Simulation summary

AuAlSe2 (P42/m), (100) surface, ending in half a plane of Au over Se, from the bulk band edges / r²SCAN+rVV10 / surface ionization energy 5.99 eV
M-TbTaO4, praseodymium dopant on a terbium site, at the defect's most favorable μ limit / r²SCAN with HSE06 band edges / formation energy with Fermi level at valence band top (charge 0) 0.13 eV
monoclinic MgZn2TeSe2 (P21, No. 4) / r²SCAN+rVV10 / formation energy -0.91 eV/atom
monoclinic Y3In4Al2 (C2/m, No. 12) / r2SCAN / formation energy -0.55 eV/atom
cubic GdNi4Au (F-43m, No. 216) / r2SCAN / nearest neighbours (Ni–Ni) 2.44 Å / nearest neighbours (Gd–Ni) 2.88 Å / nearest neighbours (Ni–Au) 2.88 Å
cubic CaPd4Sn12 (Im-3, No. 204) / r2SCAN / electrons per atom (filled shells, Pd 4d) 9.3 / band centre from the Fermi level (filled shells, Pd 4d) -3.66 eV / electrons per atom (filled shells, Sn 5s) 1.5 / band centre from the Fermi level (filled shells, Sn 5s) -6.99 eV / electrons per atom (filled shells, Sn 5p) 2.5 / band centre from the Fermi level (filled shells, Sn 5p) -2.75 eV
monoclinic AuRhS2 (P2/c, No. 13) / optB88-vdW / elastic Debye temperature 254.3 K
trigonal La2GeBr2 (P-3m1, No. 164) / r²SCAN+D3(BJ) (remark: doubtful) / hole mass (harmonic mean over directions) 0.964 m_e
(103)-oriented tetragonal CaCu2P2 surface (I4/mmm, No. 139), terminated by Cu over P / r2SCAN / work function 3.85 eV
ZrFe4Al (F-43m) / r2SCAN / shear modulus 75 GPa
orthorhombic Ti3GeO8 (C222, No. 21), hole-type charge carriers / HSE06 + SOC / Seebeck coefficient at 300 K (doping 1e+18 per cm³) 714 μV/K / Seebeck coefficient at 300 K (doping 1e+19 per cm³) 516 μV/K / Seebeck coefficient at 300 K (doping 1e+20 per cm³) 320 μV/K / Seebeck coefficient at 300 K (doping 1e+21 per cm³) 141 μV/K
NbZn2Mg (P4/mmm) / rMS-RPBEl / volume 16.3 Å³/atom